DFT results

Task: estimate the DFT (LDA) result for baddeleyite titanium dioxide.
Answer: unit-cell volume (12 atoms) 111.5 Å³

Q: What does DFT (PBEsol) give for Ag2CuSn [No. 25]?
A: The unit-cell volume is 134.5 Å³ and the number of atoms in the cell is 8.

Q: What does r2SCAN+rVV10 give for Cd2Zn3S2Se3 [No. 160]?
A: The unit-cell volume (hexagonal axes) is 702.2 Å³, the number of atoms in the cell is 30 and the volume per atom is 23.41 Å³.

Q: What does r2SCAN+rVV10 give for anti-Ruddlesden-Popper Sr4Sb2O [I4/mmm]?
A: The unit-cell volume is 422.8 Å³ and the number of atoms in the cell is 14.

Q: What does DFT (LDA) give for Ag6AlSb [No. 25]?
A: The unit-cell volume (8 atoms) is 135.3 Å³.

Task: estimate the hybrid DFT (HSE06) result for zinc blende indium bismuthide.
Answer: unit-cell volume 307.0 Å³ and number of formula units Z 4

Q: What does DFT (PBEsol) give for SrCd2O3 [Immm]?
A: The unit-cell volume (12 atoms) is 176.6 Å³.

Task: estimate the r2SCAN+U result for CoV3(PO4)6 [No. 1].
Answer: unit-cell volume 426.7 Å³, number of atoms in the cell 34 and volume per atom 12.55 Å³

Q: What does DFT (r2SCAN) give for Lu4IrCd [F-43m]?
A: The unit-cell volume is 2336 Å³ and the number of atoms in the cell is 96.

Q: What does DFT (PBE) give for PdPtSi2 [No. 26]?
A: The unit-cell volume is 121.8 Å³ and the number of formula units Z is 2.

Task: estimate the DFT (PBEsol) result for antimony [No. 123].
Answer: unit-cell volume 28.74 Å³ and number of atoms in the cell 1

Task: estimate the r2SCAN+rVV10 result for La2Si5 [No. 65].
Answer: unit-cell volume (Z = 4) 610.7 Å³